DFT-PBEsol run on BaAu2SnS2Se2 in #5 finished: formation energy per atom = -0.7 eV/atom
r2SCAN+rVV10 with HSE06 band edges run on wurtzite MgTe in P63mc, interstitial Mg, in the growth that favours it most finished: ΔEf(q = +2) with the Fermi energy at the VBM = -2.42 eV, ΔEf(q = +1) with the Fermi energy at the VBM = -0.33 eV, ΔEf(q = 0) with the Fermi energy at the VBM = 2.35 eV, ΔEf(q = -1) with the Fermi energy at the VBM = 5.95 eV, ΔEf(q = -2) with the Fermi energy at the VBM = 9.64 eV
HSE06+D3 run on CSe2 (carbon diselenide) in #62 finished: mean atomic volume = 33 Å3/atom
DFT (r2SCAN) run on In40O60 glass, N interstitial (N_i), site-to-site average (remark: the same calculation in HSE06 failed its lab check; a learned potential made the glass) finished: trap level Et − Ev (0/1+) = 1.62 eV, trap level Et − Ev (1−/0) = 1.84 eV, trap level Et − Ev (2−/1−) = 1.90 eV, trap level Et − Ev (3−/2−) = 1.66 eV, trap level Et − Ev (1−/1+) = 1.73 eV, trap level Et − Ev (2−/0) = 1.87 eV
PBE0 run on alpha-quartz germanium oxide, Hf-on-Ge substitution neighboring a N-on-O substitution (Hf_Ge–N_O) (remark: the host may rearrange around Hf_Ge–N_O(+2); the host may rearrange around N_O(+2)) finished: complex binding energy (positive means attraction) for (Hf_Ge–N_O)^•• from Hf_Ge^× + N_O^•• = 0.77 eV
r2SCAN+rVV10 with HSE06 band edges run on wurtzite indium(III) arsenide, C-on-As substitution (C_As), at the allowed chemical potentials that minimize its formation energy finished: ΔEf(q = 0) with the Fermi energy at the VBM = 2.81 eV, ΔEf(q = -1) with the Fermi energy at the VBM = 2.86 eV
DFT-PBEsol run on Li2Cu5S5 in #5 finished: formation energy per atom = -0.5 eV/atom
DFT (r2SCAN) run on TlCuCl2F in I4/mcm finished: hole effective mass in the ab plane = 0.55 m_0, hole effective mass along c = 0.64 m_0
r2SCAN+rVV10 run on Al4SbAs3 in P-43m finished: Al RMS displacement per axis at 0 K = 0.052 Å, Sb RMS displacement per axis at 0 K = 0.038 Å, As RMS displacement per axis at 0 K = 0.042 Å
r2SCAN+rVV10 run on CsRb2Ge2Br7 in #12 finished: DOS effective mass md* of the conduction band = 0.61 m_0, conduction-band effective DOS at 300 K = 1.2e+19 cm⁻³, E_CB2 − E_CB1 = 0.00 eV, mh = 0.18 m_0, mdh* = 0.47 m_0, effective DOS Nv (T = 300 K) = 8e+18 cm⁻³
hybrid DFT (HSE06) run on CoSbO4 in I41md finished: net magnetization = 0.0 μB/atom
hybrid DFT (HSE06) run on RbK4CuBi2 in #166 finished: calculated smallest valence-to-conduction band gap at the same k-point = 1.002 eV, VRH shear modulus G = 3.92 GPa, Hill Young's modulus EH = 10.79 GPa, elastic modulus C11 = 29.16 GPa, elastic modulus C12 = 11.00 GPa, elastic modulus C13 = 3.62 GPa